Calculated properties

DFT-r2SCAN run on glassy Al0.46Si0.43Y0.06Sr0.05O1.69 (remark: a learned potential made the glass) finished: calculated band gap (tail states included) = 4.186 eV
DFT-r2SCAN run on Zn2Rh3Ca [P6/mmm] finished: volume = 17 A^3/atom
MGGAC run on TaS2 [R-3m], P = 2 GPa finished: reflectivity R(λ = 589 nm) = 37.96 %, refractive index n (λ = 589 nm) = 2.063, optical extinction coefficient at a wavelength of 589 nm = 1.980, refractive index n (λ = 193 nm) = 2.810, optical extinction coefficient at a wavelength of 193 nm = 1.627
DFT-PBEsol run on two-layer pseudowollastonite (CaSiO3) [C2/c] finished: softest optical mode frequency at q = 0 (negative if unstable) = 64.69 cm-1, orientationally averaged electronic relative permittivity εr,∞ = 2.910, directionally averaged long-wavelength refractive index = 1.706; vs lab value: refractive index = 1.611 (pseudowollastonite, at 589 nm)
HSE12s run on La2Ru3CoZn4 [P-4m2] (remark: doubtful) finished: magnetization M = 0.2 μB/atom
DFT-PBEsol run on ZrSn3S8 [R-3m] finished: conduction-band effective mass = 0.43 m_0
DFT (LDA) run on Sn2Cu2Ca [C2/m] finished: softest optical mode frequency at q = 0 (negative if unstable) = 98.55 cm-1
r2SCAN with spin–orbit coupling run on TaLaBa2O6 [R-3], electrons finished: thermoelectric power (TEP) at 300 K with doping of 1e+18 per cubic centimetre = -625 μV K⁻¹, thermoelectric power (TEP) at 300 K with doping of 1e+19 per cubic centimetre = -431 μV K⁻¹, thermoelectric power (TEP) at 300 K with doping of 1e+20 per cubic centimetre = -260 μV K⁻¹, thermoelectric power (TEP) at 300 K with doping of 1e+21 per cubic centimetre = -98 μV K⁻¹
r2SCAN+rVV10 run on C7H7KO6S [P-1] finished: energy offset between the first and second valence bands = 0.13 eV
r2SCAN+U run on Ni4Mo4O19 [P1] finished: shear modulus = 25.1 GPa, Young's modulus = 64.7 GPa, Poisson ratio = 0.29, mass per unit volume = 3.76 g/cm³, bulk modulus −V(∂P/∂V) = 48.6 GPa, universal anisotropy index (5G_V/GR + KV/KR − 6) = 1.6
DFT-r2SCAN run on NbO(AsO4) [P4/n], at 300 K finished: phonon thermal conductivity in the a direction inside one 100 nm grain = 7.1 W/m·K, b-axis κph within one 100 nm crystallite = 7.1 W/m·K, lattice thermal conductivity along the c axis within a single 100 nm grain = 4.0 W/m·K
DFT-r2SCAN run on GaSr4Ge3 [Pmm2] finished: lightness (L*) = 71, redness (a*) = -4, b* = -3, CIELAB chroma = 5